trigonal NaBaYBr$_{6}$ (space group P$\bar{3}$1c, #163)
functional: r2SCAN+rVV10
computed band gap: 4.83 eV

As2O3 (space group P21), layer: kind 2 of 2
functional: r2SCAN+rVV10
exfoliation energy: 16.5 meV/Å²
exfoliation energy: 61 meV/atom
layer ionisation energy: 6.31 eV
layer electron affinity: 1.94 eV

orthorhombic La$_{3}$InO$_{6}$ (space group Cmc2$_{1}$, #36)
functional: r²SCAN
largest Pockels coefficient: 2.71 pm/V
largest n3r: 24.6 pm/V
largest n3r over the permittivity along the field: 1.42 pm/V

monoclinic ZrO2 (space group P21/c), Al on Zr's site next to N on O's site
functional: HSE06
binding energy (positive if they attract) (Fermi level at mid-gap): -0.31 eV
binding energy (positive if they attract) (Fermi level at the conduction band's bottom): -0.31 eV